DFT results

With DD-RSH-CAM, we obtain for the Li_i defect in gallium arsenide a trap depth Ec − Et (0/1+) of 0.00 eV.
Calculations on the Vac_As defect in CaAs2O6 (P-31m, no. 162) with r²SCAN with HSE06 band edges yield a trap depth Ec − Et (1+/2+) of 4.82 eV and a trap depth Ec − Et (0/1+) of 4.52 eV.
Calculations on the N_i defect in Ca4TiN4 (P-1, no. 2) with r²SCAN with HSE06 band edges yield a trap depth Ec − Et (1+/2+) of 2.34 eV, a trap level Et − Ev (0/1+) of 0.80 eV, a trap depth Ec − Et (0/1+) of 1.69 eV, a trap level Et − Ev (1-/0) of 1.67 eV and a trap depth Ec − Et (1-/0) of 0.81 eV.
Calculations on the Vac_W defect in Ba3W2O9 (R-3c, no. 167) with r²SCAN with HSE06 band edges yield a trap depth Ec − Et (0/1+) of 3.48 eV, a trap level Et − Ev (1-/0) of 2.04 eV, a trap depth Ec − Et (1-/0) of 2.97 eV, a trap level Et − Ev (2-/1-) of 2.80 eV and a trap depth Ec − Et (2-/1-) of 2.21 eV.